amorphous Al2O3 with a crystalline Au3Cu overlayer by DFT-r2SCAN (remark: a learned potential made the glass) => electrode work function (WF) after interface cleavage 5.130 eV, work of separation with slabs frozen at the interface geometry 0.557 J m⁻²